Simulation summary

Compound	Space group	Method	Unit cell volume [Å³]	Number of atoms in the cell
ordered ZnSe₀.₅Te₀.₅	P3m1, #156	PET-OMat-S (machine-learned potential)	106.4	4